DFT results

[hybrid DFT (HSE06)] CuBSSe in I-42d, #122, disordered solid solution: energy of the lowest conduction band near the k-point (0.23, 0, 1) above the valence-band top = 2.70 eV, energy of the lowest conduction band near the k-point (0.63, 0, 0) above the valence-band top = 2.83 eV
[hybrid DFT (HSE06)] InGaSe (10.4% In) in R3m, #160, disordered solid solution: bandgap to the lowest conduction state at the zone-edge wave vector (0.5, 0, 0.5) = 1.89 eV, bandgap to the lowest conduction state at the zone-edge wave vector (0, 0.5, 1) = 1.94 eV